* Mn-Pt-Al compound MnPt₆Al (P4/mmm): r²SCAN net moment 4.67 μB/formula unit
* rhombohedral perovskite AlLaO₃: r²SCAN+rVV10 magnetic moment per formula unit 0.00 μB
* radium lutetium niobium oxide (Ra₂LuNbO₆) (P6₃mc): r²SCAN net moment per formula unit 0.00 μB
* Mn-Co-Pd-Pt compound MnCo₂Pd₄Pt (Fmm2): PBEsol (remark: another spin order may be lower) net moment 9.54 μB/formula unit
* As₂Ba₂Mn₃O₂ (I4̄m2): r²SCAN (remark: another spin order may be lower) total spin moment per formula unit 4.49 μB
* GdFe3(BO3)4 (R32): r²SCAN+D4 (remark: in its own antiferromagnetic order) net moment 0.00 μB/formula unit
* chalcopyrite GeMgSb₂: r²SCAN net magnetic moment 0.00 μB/formula unit
* ITe₃Zr₂ (P3m1): rev-vdW-DF2 (remark: the magnetic order is undecided) net moment per formula unit 0.49 μB
* Ag-Au-Sn compound Ag₂₀Au₁₅Sn (Pmm2): r²SCAN net magnetic moment 0.00 μB per formula unit
* cesium indium phosphide (CsInP₂) (P4̄2₁m): r²SCAN+rVV10 magnetic moment per formula unit 0.00 μB
* Fe2(SeO3)3 (P63/m): PBE+U (remark: in its own antiferromagnetic order) total spin moment 0.00 μB/formula unit
* Tl3La2Br15 (R32): r²SCAN magnetic moment 0.00 μB per formula unit
* Zr-Pt-Zn compound Zr₁₁Pt₄Zn₉ (Cmmm): r²SCAN total magnetic moment 1.12 μB/formula unit
* lutetium scandium oxide (LuScO₃) (R3c): PBE net magnetic moment 0.00 μB per formula unit
* Cr-Fe-Ga compound CrFeGa₂ (P4/mmm): PBE net magnetic moment 0.00 μB per formula unit
* Ba-Mg-Pt compound BaMgPt₂ (I4/mcm): r²SCAN magnetic moment 0.00 μB per formula unit